Simulation summary

At the HSE level, the point defect Va_In in non-crystalline In2O3 (averaged over sites) (remark: this method missed its lab check; a learned potential made the glass; only 3 of 6 sites gave a value) shows a vertical transition level (-3 → -2) relative to the valence band maximum of 0.51 eV and a vertical transition level (-3 → -2), depth below the conduction band minimum of 1.60 eV. According to HSE, electrons trapped by the film itself in non-crystalline Al2SiO5 (averaged over sites) (remark: this method missed its lab check; a learned potential made the glass; HSE06 spreads holes too much in silica) has a vertical transition level (-1 → 0) relative to the valence band maximum of 3.57 eV, a vertical transition level (-1 → 0), depth below the conduction band minimum of 2.16 eV, a vertical transition level (-2 → -1) relative to the valence band maximum of 2.30 eV and a vertical transition level (-2 → -1), depth below the conduction band minimum of 3.41 eV. At the HSE level, the point defect Fe_Al in non-crystalline Al2O3 (averaged over sites) (remark: this method missed its lab check; a learned potential made the glass; only 3 of 6 sites gave a value) shows a vertical transition level (0 → +1) relative to the valence band maximum of -0.29 eV and a vertical transition level (0 → +1), depth below the conduction band minimum of 5.71 eV. According to HSE, the point defect F_O in non-crystalline Hf2Si2N2O5 (averaged over sites) (remark: this method missed its lab check in oxides; a learned potential made the glass; only 3 of 6 sites gave a value) has a vertical transition level (0 → +1) relative to the valence band maximum of 2.29 eV, a vertical transition level (0 → +1), depth below the conduction band minimum of 2.12 eV, a vertical transition level (-1 → 0) relative to the valence band maximum of 0.71 eV and a vertical transition level (-1 → 0), depth below the conduction band minimum of 3.66 eV. At the HSE level, the point defect N_i in non-crystalline SiN1.333 (averaged over sites) (remark: this method missed its lab check in oxides; a learned potential made the glass; only 2 of 6 sites gave a value) shows a vertical transition level (-3 → -2) relative to the valence band maximum of 1.18 eV and a vertical transition level (-3 → -2), depth below the conduction band minimum of 2.99 eV. At the HSE level, the point defect Cl_O in non-crystalline La2Si2O7 (averaged over sites) (remark: this method missed its lab check; a learned potential made the glass; only 2 of 6 sites gave a value) shows a vertical transition level (-1 → 0) relative to the valence band maximum of 2.54 eV and a vertical transition level (-1 → 0), depth below the conduction band minimum of 3.38 eV. At the HSE level, the point defect C_O in non-crystalline Si4N2O5 (averaged over sites) (remark: this method missed its lab check in oxides; a learned potential made the glass; HSE06 spreads holes too much in silica; often inside a band) shows a vertical transition level (+1 → +2) relative to the valence band maximum of -0.64 eV, a vertical transition level (+1 → +2), depth below the conduction band minimum of 6.17 eV, a vertical transition level (-1 → -2) relative to the valence band maximum of 5.66 eV and a vertical transition level (-1 → -2), depth below the conduction band minimum of -0.20 eV. According to HSE, the point defect Ag_i in non-crystalline Nb2O5 (averaged over sites) (remark: this method missed its lab check; a learned potential made the glass; often inside a band) has a vertical transition level (+1 → +2) relative to the valence band maximum of 0.06 eV and a vertical transition level (+1 → +2), depth below the conduction band minimum of 4.22 eV.